First-principles data

HSE predicts that monoclinic Cd6S2TeSe3 in Cm, #8 (remark: doubtful: it includes the strain energy of another functional's geometry) has an energy of mixing from Cd3STe2 and Cd3SSe2 in the P3m1 structure of 5.690 meV/atom.